First-principles data

Task: estimate the r2SCAN result for Nd2NiB10 [Pbam].
Answer: elastic modulus c11 372 GPa, elastic modulus c12 135 GPa, elastic modulus c13 55.5 GPa, elastic modulus c22 384 GPa, elastic modulus c23 49.1 GPa and elastic modulus c33 490 GPa

Task: estimate the r2SCAN+rVV10 result for C10H13NO6 [P1].
Answer: elastic modulus c44 4.3 GPa, elastic modulus c55 5.0 GPa, elastic modulus c66 10.4 GPa, elastic modulus c14 1.2 GPa, elastic modulus c15 -0.9 GPa and elastic modulus c16 0.3 GPa